Calculated properties

Q: What does HSE06 give for La on Hg's site in Mg2HgZnS4 (I-42m) (remark: further charges may be stable)?
A: The trap level E_t − E_v (+/0) is 2.75 eV and the trap depth E_c − E_t (+/0) is 0.04 eV.

Q: What does r²SCAN give for 4H-SiC (000-1) contacted by VPt?
A: The γ_int is 1.29 J m⁻².

Q: What does r²SCAN+rVV10 give for NaAlTeS (Cc, monoclinic)?
A: The effective electron mass at 10° to the c direction is 0.29 mₑ and the electron mass transverse to that direction is 0.28 mₑ.

Task: estimate the r²SCAN result for MgOsF6 (R-3, rhombohedral).
Answer: net spin moment 0.25 Bohr magnetons per atom

Q: What does LDA give for AlBN2 (R3m, rhombohedral)?
A: The calculated VBM–CBM gap is 2.92 eV.

Task: estimate the r²SCAN result for BaPt2Sn (Pmmn, orthorhombic).
Answer: ε′(633 nm) -2.0 and Im(ε) at 633 nm 12

Task: estimate the r²SCAN+rVV10 result for Zr-Ti-Hf-Y-O glass (cation ratio Zr:Ti:Hf:Y = 36:27:22:15) (remark: a learned potential made the glass).
Answer: harmonic vibrational heat capacity per unit mass at 500 K 0.503 kJ/(kg K) and harmonic vibrational heat capacity per unit mass at 600 K 0.520 kJ/(kg K)

Task: estimate the r²SCAN result for BaSrAl (I4mm, tetragonal).
Answer: first-neighbor distance r(Sr–Al) 3.40 angstrom and first-neighbor distance r(Ba–Al) 3.57 angstrom

Q: What does HLE17 give for ordered Ge0.5Si0.5C (P-4m2, tetragonal) (under 10 GPa)?
A: The calculated VBM–CBM gap is 2.24 eV.

Task: estimate the HSE06 result for C6H16Ag2Cl4N2 (P21/c).
Answer: calculated VBM–CBM gap 4.48 eV

Q: What does r²SCAN give for vanadium(II) oxide (Pmmn, orthorhombic)?
A: The Néel temperature is 768 K, the mean-field ordering temperature is 1210 K, the Curie-Weiss temperature θ_CW is -1820 K, the width of the magnon spectrum is 277 meV and the spin-wave velocity v_sw (maximum) is 75 km s⁻¹.

Q: What does r²SCAN+rVV10 give for Rb2CdGeTe4 (I-42m, tetragonal)?
A: The calculated smallest direct band-gap energy E_g,dir is 1.06 eV and the calculated E_gap with SO coupling is 0.62 eV.

Task: estimate the r²SCAN result for K2TlNbO4 (Fmm2, orthorhombic).
Answer: Nb 4d orbital occupancy per atom 2.7, niobium 4d band centre (filled states only, valence band top at zero) -3.02 eV, O 2p orbital occupancy per atom 4.9 and oxygen 2p band centre (filled states only, valence band top at zero) -1.92 eV

Q: What does the study of a defect (r²SCAN, against HSE06's band edges) give for a Ti-on-vanadium substitution in barium divanadate (P-1, triclinic)?
A: The defect formation energy for a midgap Fermi level, minimized over the allowed atomic chemical potentials is 1.33 eV.

Task: estimate the r²SCAN result for Nb4Ge3 (C2/m, monoclinic).
Answer: net spin moment 0.00 Bohr magnetons per atom

Q: What does r²SCAN give for antiperovskite Co3CuN?
A: The net spin moment is 0.99 Bohr magnetons per atom.